Computed values

1. hcp Mg [P63/mmc], +0.5% biaxial strain in the (0001) plane: DFT (PBE) lowest optical phonon frequency at Γ (imaginary shown as negative) 160.5 1/cm
2. mercurous tungstate [I222]: HSE06 hybrid DFT computed direct gap E_g^dir 3.32 eV
3. MgNiO3 [R-3]: r2SCAN+U formation energy -1.7 eV atom⁻¹
4. CrBe2 Laves phase: r2SCAN meta-GGA density 4.09 g cm⁻³, energy relative to competing phases 12 meV atom⁻¹, atomisation energy per atom 3.96 eV atom⁻¹ [expt.: density 4.245 g/cm³ (X-ray density)]